First-principles data

Ni14GeAs (space group P4/mmm)
functional: DFT (r2SCAN)
DOS(E_F): 1.00 per eV per atom

AgAu7In2Bi2 (space group C2/m)
functional: DFT (r2SCAN)
DOS(E_F): 0.38 per eV per atom

TaV6Mo2 (space group C2/m)
functional: DFT (r2SCAN)
DOS(E_F): 1.18 per eV per atom

Sr2In7Ge (space group P-4m2)
functional: DFT (r2SCAN)
DOS(E_F): 0.21 per eV per atom

La3Au2Ga3 (space group Cmcm)
functional: DFT (r2SCAN)
DOS(E_F): 0.74 per eV per atom

Zr3P2 (space group Pnma)
functional: DFT (r2SCAN)
DOS(E_F): 0.47 per eV per atom

Nb2WMo (space group F-43m)
functional: DFT (r2SCAN)
DOS(E_F): 0.58 per eV per atom

Th2Al7 (space group Pbam)
functional: DFT (r2SCAN)
DOS(E_F): 0.38 per eV per atom

SrLaSi3 (space group Cmcm)
functional: DFT (r2SCAN)
DOS(E_F): 0.46 per eV per atom

Hf2AgAu (space group Pmma)
functional: DFT (r2SCAN)
DOS(E_F): 0.48 per eV per atom

Sr8As5S (space group I-4)
functional: r2SCAN+rVV10
DOS(E_F): 0.56 per eV per atom

Ti2NbGa4 (space group I4/mmm)
functional: DFT (r2SCAN)
DOS(E_F): 0.48 per eV per atom

Zr13Bi3 (space group Amm2)
functional: DFT (r2SCAN)
DOS(E_F): 0.99 per eV per atom

LaMgSn (space group P4/nmm)
functional: DFT (r2SCAN)
DOS(E_F): 0.36 per eV per atom

Li2MgPd2In2 (space group R-3m)
functional: DFT (r2SCAN)
DOS(E_F): 0.28 per eV per atom

SrCaMg2In4 (space group R-3m)
functional: DFT (r2SCAN)
DOS(E_F): 0.33 per eV per atom

Mg2IrGa3 (space group P63/mmc)
functional: DFT (r2SCAN)
DOS(E_F): 0.34 per eV per atom

Sc3NbRu4 (space group I4/mmm)
functional: DFT (r2SCAN)
DOS(E_F): 0.39 per eV per atom

MoNi14Rh (space group Amm2)
functional: DFT (r2SCAN)
DOS(E_F): 1.15 per eV per atom

Am2Ti3O8 (space group C2/m)
functional: r2SCAN+U
DOS(E_F): 0.18 per eV per atom

Ba8As5S (space group I-4)
functional: r2SCAN+rVV10
DOS(E_F): 0.79 per eV per atom

SrNi2Si (space group P63/mmc)
functional: DFT (r2SCAN)
DOS(E_F): 0.54 per eV per atom

Co2Pt (space group I41/amd)
functional: DFT (r2SCAN)
DOS(E_F): 0.80 per eV per atom

Zr3Fe2Pd2As4 (space group Pm)
functional: DFT (r2SCAN)
DOS(E_F): 0.17 per eV per atom

Sc3MoRu4 (space group R-3m)
functional: DFT (r2SCAN)
DOS(E_F): 0.33 per eV per atom

Cr3(P2O7)2 (space group P21/c)
functional: r2SCAN+U
DOS(E_F): 0.18 per eV per atom

Pt8ZnB2 (space group C2/m)
functional: DFT (r2SCAN)
DOS(E_F): 0.42 per eV per atom

Tl3Cr2PaS6 (space group C2/m)
functional: DFT (r2SCAN)
DOS(E_F): 0.36 per eV per atom

Fe2RhAu (space group I4/mmm)
functional: DFT (r2SCAN)
DOS(E_F): 0.58 per eV per atom

TaCoP (space group P21/m)
functional: DFT (r2SCAN)
DOS(E_F): 0.61 per eV per atom

Zr2VRh5 (space group Pbam)
functional: DFT (r2SCAN)
DOS(E_F): 0.54 per eV per atom

Pt2As (space group C2/m)
functional: DFT (r2SCAN)
DOS(E_F): 0.30 per eV per atom